DFT results

compound & symmetry & system & functional & remark & result \\
\hline
orthorhombic Sr$_{2}$MgAs$_{2}$ & Cmc2$_{1}$, #36 & O on the As site, site 4a at 0 0.17 0.73, in the growth that favours it most & r2SCAN+rVV10 with HSE06 band edges & - & ΔE$_{f}$(q = +1) with the Fermi energy at the VBM 0.55 eV; ΔE$_{f}$(q = 0) with the Fermi energy at the VBM 1.90 eV; ΔE$_{f}$(q = -1) with the Fermi energy at the VBM 3.66 eV; ΔE$_{f}$(q = -2) with the Fermi energy at the VBM 5.62 eV; ΔE$_{f}$(q = -3) with the Fermi energy at the VBM 8.05 eV \\
epsilon-silver vanadium oxide & C2/m, #12 & H in an interstitial position, in equilibrium with the phases into which the crystal would decompose & r2SCAN with HSE06 band edges & - & ΔE$_{f}$(q = +1) with the Fermi energy at the VBM -1.22 eV; ΔE$_{f}$(q = 0) with the Fermi energy at the VBM 0.65 eV \\
monoclinic Ca$_{2}$Bi$_{2}$O$_{5}$ & P2$_{1}$/c, #14 & O monovacancy, site 4e at 0.31 0.68 0.94, in the growth that favours it most & r2SCAN with HSE06 band edges & further charges may be stable; By its imaginary polar vibration the perfect crystal would distort at 0 K, and these numbers are for the undistorted form & ΔE$_{f}$(q = +2) with the Fermi energy at the VBM -2.49 eV; ΔE$_{f}$(q = 0) with the Fermi energy at the VBM 1.28 eV \\
Ca3Al2P4 & C2/c & Al on Ca's site, site 4e at 0 0.1 0.25, in the growth that favours it most & r2SCAN with HSE06 band edges & - & ΔE$_{f}$(q = +1) with the Fermi energy at the VBM 0.51 eV; ΔE$_{f}$(q = 0) with the Fermi energy at the VBM 1.79 eV; ΔE$_{f}$(q = -1) with the Fermi energy at the VBM 3.41 eV; ΔE$_{f}$(q = -2) with the Fermi energy at the VBM 5.82 eV \\
δ-germanium(IV) sulfide & - & native Ge interstitial, in the growth that favours it most & r2SCAN+rVV10 with HSE06 band edges & further charges may be stable & ΔE$_{f}$(q = +4) with the Fermi energy at the VBM -0.47 eV; ΔE$_{f}$(q = +3) with the Fermi energy at the VBM -0.65 eV; ΔE$_{f}$(q = +2) with the Fermi energy at the VBM -1.12 eV; ΔE$_{f}$(q = +1) with the Fermi energy at the VBM 0.80 eV; ΔE$_{f}$(q = 0) with the Fermi energy at the VBM 1.88 eV \\
monoclinic Mg$_{2}$C$_{3}$ (magnesium sesquicarbide) & C2/m, #12 & Si on the C site, site 2a at 0 0 0, in the growth that favours it most & r2SCAN with HSE06 band edges & - & ΔE$_{f}$(q = 0) with the Fermi energy at the VBM 2.88 eV; ΔE$_{f}$(q = -1) with the Fermi energy at the VBM 4.58 eV; ΔE$_{f}$(q = -2) with the Fermi energy at the VBM 6.69 eV \\
Na3Cd2AsO6 & C2/m & Cd on Na's site, site 2a at 0 0 0, in the growth that favours it most & r2SCAN with HSE06 band edges & further charges may be stable & ΔE$_{f}$(q = +1) with the Fermi energy at the VBM -2.06 eV \\
petedunnite (CaZnSi$_{2}$O$_{6}$) & C2/c, #15 & Zn monovacancy, in the growth that favours it most & r2SCAN with HSE06 band edges & further charges may be stable & ΔE$_{f}$(q = +1) with the Fermi energy at the VBM 4.29 eV; ΔE$_{f}$(q = 0) with the Fermi energy at the VBM 5.30 eV; ΔE$_{f}$(q = -1) with the Fermi energy at the VBM 6.14 eV; ΔE$_{f}$(q = -2) with the Fermi energy at the VBM 7.99 eV \\
triclinic Pr$_{5}$Si$_{2}$O$_{8}$(SeO$_{3}$)$_{3}$F & P-1, #2 & Pr monovacancy, site 2i at 0.35 0.47 0.26, in the growth that favours it most & r2SCAN with HSE06 band edges & further charges may be stable & ΔE$_{f}$(q = +3) with the Fermi energy at the VBM 4.11 eV; ΔE$_{f}$(q = +2) with the Fermi energy at the VBM 4.41 eV; ΔE$_{f}$(q = +1) with the Fermi energy at the VBM 4.54 eV; ΔE$_{f}$(q = -1) with the Fermi energy at the VBM 6.42 eV; ΔE$_{f}$(q = -2) with the Fermi energy at the VBM 7.89 eV; ΔE$_{f}$(q = -3) with the Fermi energy at the VBM 10.12 eV \\
triclinic SrZr(PO$_{4}$)$_{2}$ & P-1, #2 & O monovacancy, site 2i at 0.31 0.9 0.58, in the growth that favours it most & r2SCAN with HSE06 band edges & further charges may be stable & ΔE$_{f}$(q = +2) with the Fermi energy at the VBM -4.92 eV; ΔE$_{f}$(q = +1) with the Fermi energy at the VBM -1.44 eV; ΔE$_{f}$(q = 0) with the Fermi energy at the VBM 1.21 eV \\
stibnite-type bismuth(III) sulfide & - & S-on-Bi antisite defect, site 4c at 0.01 0.25 0.17, in the growth that favours it most & r2SCAN+rVV10 with HSE06 band edges & - & ΔE$_{f}$(q = +1) with the Fermi energy at the VBM 0.05 eV; ΔE$_{f}$(q = 0) with the Fermi energy at the VBM 1.22 eV; ΔE$_{f}$(q = -1) with the Fermi energy at the VBM 1.94 eV \\
vacancy-ordered layered perovskite cesium bismuth bromide & - & native Br interstitial, in the growth that favours it most & r2SCAN+rVV10 with HSE06 band edges & - & ΔE$_{f}$(q = +1) with the Fermi energy at the VBM 1.32 eV; ΔE$_{f}$(q = 0) with the Fermi energy at the VBM 1.35 eV; ΔE$_{f}$(q = -1) with the Fermi energy at the VBM 2.64 eV \\
triclinic Bi$_{4}$(P$_{2}$Se$_{6}$)$_{3}$ & P-1, #2 & S on the Se site, site 2i at 0.17 0.78 0.3, in the growth that favours it most & r2SCAN+rVV10 with HSE06 band edges & - & ΔE$_{f}$(q = +1) with the Fermi energy at the VBM -0.10 eV; ΔE$_{f}$(q = 0) with the Fermi energy at the VBM -0.03 eV \\
CaMg2Bi2 & P-3m1 & C on Bi's site, in the growth that favours it most & r2SCAN+rVV10 with HSE06 band edges & - & ΔE$_{f}$(q = 0) with the Fermi energy at the VBM 2.61 eV; ΔE$_{f}$(q = -1) with the Fermi energy at the VBM 2.62 eV \\
orthorhombic YVO$_{4}$ (yttrium orthovanadate) & Cmcm, #63 & native O interstitial, in the growth that favours it most & r2SCAN with HSE06 band edges & - & ΔE$_{f}$(q = +2) with the Fermi energy at the VBM -0.01 eV; ΔE$_{f}$(q = +1) with the Fermi energy at the VBM 0.73 eV; ΔE$_{f}$(q = 0) with the Fermi energy at the VBM 2.28 eV; ΔE$_{f}$(q = -1) with the Fermi energy at the VBM 5.12 eV; ΔE$_{f}$(q = -2) with the Fermi energy at the VBM 8.24 eV \\
CdIn4P4Se & R3m & O on P's site, site 3a at 0 0 0.05, in the growth that favours it most & r2SCAN+rVV10 with HSE06 band edges & - & ΔE$_{f}$(q = +1) with the Fermi energy at the VBM 0.68 eV; ΔE$_{f}$(q = 0) with the Fermi energy at the VBM 1.84 eV; ΔE$_{f}$(q = -1) with the Fermi energy at the VBM 3.28 eV \\